Ag$_2$Zn(CO$_3$)$_2$ (space group R-3, No. 148) by hybrid DFT (HSE06) => theoretical direct band gap 3.58 eV
Rh$_5$InGa$_4$ (space group P4/mmm, No. 123) by DFT (r2SCAN) => C$_{11}$ 325 GPa, C$_{12}$ 120 GPa, C$_{13}$ 152 GPa, C$_{33}$ 283 GPa, C$_{44}$ 80.4 GPa, C$_{66}$ 79.5 GPa
Ra$_2$Ba$_4$Au$_3$Sb$_3$ (space group P-3m1, No. 164), (01-14) surface plane by r2SCAN+rVV10 => surface energy γ 0.6 J m⁻²
BaAgNbS$_4$ (space group P2$_1$/m, No. 11) by r2SCAN+rVV10 => energy separation between the two highest valence bands 0.00 eV
SnZrCl$_6$ (space group R-3, No. 148) by DFT (r2SCAN) => mean atomic volume 28 Å³ per atom
Sr$_6$CaHf(BO$_3$)$_6$ (space group R-3, No. 148), interstitial hydrogen atom by r2SCAN with HSE06 band edges => ε(+/−) − E$_v$ 3.70 eV, E$_c$ − ε(+/−) 2.76 eV
K$_2$CoS$_2$ (space group Ibam, No. 72) by r2SCAN+rVV10 (remark: without LO-TO splitting) => highest Γ-point phonon frequency 317 1/cm
ZrNiAuSi$_2$ (space group I-4m2, No. 119) by hybrid DFT (HSE06) => mean atomic volume 15 Å³ per atom
amorphous Si29B27Al25Ge19 oxide by r2SCAN+rVV10 (remark: a learned potential made the glass) => mass density 2.711 g/cm^3, Young's modulus 61.983 GPa, average coordination number of the cations 3.848, bond length averaged over all bonds 1.639 angstrom, energy of formation -2.619 eV atom⁻¹
Cd$_3$Al$_3$Bi$_3$SeS$_2$ (space group Cm, No. 8) by hybrid DFT (HSE06) (remark: doubtful: the gap is so narrow that the bands may be inverted) => conduction-band effective mass 0.05 m₀
CaMo$_2$O$_4$ (space group Fd-3m, No. 227) by PBEsol+DMFT at 600 K, paramagnetic => largest equal-time local moment along one axis in DMFT 2.89 Bohr magnetons, largest screened local moment along one axis from paramagnetic DMFT 2.71 Bohr magnetons, DMFT band gap in the paramagnetic phase 1.48 eV
Ba$_4$SeS$_3$ (space group Cmmm, No. 65), electrons as charge carriers by HSE06 with spin–orbit coupling => peak thermoelectric power factor per relaxation time at room temperature 10 ×10¹⁰ W/(m K² s), peak thermoelectric power factor per relaxation time at 600 K 29 ×10¹⁰ W/(m K² s), peak thermoelectric power factor per relaxation time at 900 K 53 ×10¹⁰ W/(m K² s)